| crystal | symmetry | functional | result |
|---|---|---|---|
| triclinic C$_{16}$H$_{15}$FO$_4$ | P-1 | r2SCAN+rVV10 | hull distance 205 meV atom⁻¹; cohesive energy 5.05 eV per atom; calculated density 1.51 g/cm3 |
| monoclinic RbBa$_2$LaTe$_4$ | P2/m | r2SCAN+rVV10 | hull distance 68 meV atom⁻¹; cohesive energy 4.30 eV per atom; calculated density 5.09 g/cm3; energy of formation including the spin-orbit interaction -1.855 eV per atom |